First-principles data

| Compound | Symmetry | Case | observed | Method | Remark | Result |
|---|---|---|---|---|---|---|
| Sr2Zr7O16 | R-3 | - | - | DFT (r2SCAN) | - | r.m.s. amplitude of thermal vibration of Sr along the c-axis at T = 298 K 0.068 angstrom; √⟨u_⊥c²⟩ of Sr at 298 K 0.073 angstrom; r.m.s. amplitude of thermal vibration of Zr along the c-axis at T = 298 K 0.055 angstrom; √⟨u_⊥c²⟩ of Zr at 298 K 0.058 angstrom; r.m.s. amplitude of thermal vibration of O along the c-axis at T = 298 K 0.073 angstrom; √⟨u_⊥c²⟩ of O at 298 K 0.074 angstrom |
| beta-ThCl4 | - | - | - | hybrid DFT (HSE06) | - | high-frequency dielectric constant 3.51; refractive index 1.87; linear birefringence 0.080; below-bandgap Fresnel reflectance 0.092; electronic contribution to the polarizability 14.7 Å³ per formula unit |
| MgHf(SO4)3 | R3c | - | - | DFT (r2SCAN) | - | ΔHf -2.11 eV/atom |
| Pd2Rh2Cu | Cmcm | on the lattice of Ni2Pd2Cu | - | r²SCAN+rVV10 | - | density of states within about 0.2 eV of the Fermi energy 1.339 states/eV per atom |
| InGaAs (In fraction 0.125)–In0.75Al0.25As0.3125P0.6875 heterointerface, (001) orientation, at the in-plane lattice constant of InP | - | - | - | HSE06 + SOC | - | band offset CBM(In0.75Al0.25As0.3125P0.6875) − CBM(In0.125Ga0.875As) 0.370 eV; band offset VBM(In0.125Ga0.875As) − VBM(In0.75Al0.25As0.3125P0.6875) 0.520 eV; calculated bandgap of In0.125Ga0.875As 0.616 eV; calculated bandgap of In0.75Al0.25As0.3125P0.6875 1.51 eV |
| La3EuZr4O14 | R-3m | - | - | DFT (r2SCAN) | - | electric field gradient Vzz at La -13.9 ×10²¹ V/m²; (Vxx − Vyy)/Vzz at the La site 0.06; unsigned quadrupole coupling constant (QCC) of La 69.2 MHz; highest La NQR frequency 14.8 MHz |
| amorphous Si53Zn36Zr11 oxide | - | - | - | r²SCAN+rVV10 | a learned potential made the glass | density 3.540 g cm⁻³; Young's modulus 78.379 GPa; cation coordination number (mean) 4.257; mean bond length ⟨d⟩ 1.825 angstrom; energy of formation ΔEf -2.645 eV/atom |
| Mn3Ga | P6_3/mmc | at 4 GPa | Mn3Ga (D0_19, P63/mmc): a = 5.31, c = 4.358 Å (sputtered film on Ru (0001)); Mn3Ga (tetragonal, I4/mmm) at ambient pressure: density 7184 kg/m³, or 7.184 g/cm³ (300 K, from X-ray cell) | DFT (PBEsol) | not the ground state | length of lattice vector a 5.032 angstrom; lattice parameter c 4.067 angstrom; density 8.736 g cm⁻³; nearest-neighbor distance averaged over all atoms 2.439 angstrom; smallest first-neighbour distance of manganese 2.413 angstrom; maximum first-shell Mn–neighbour separation r_max 2.618 angstrom |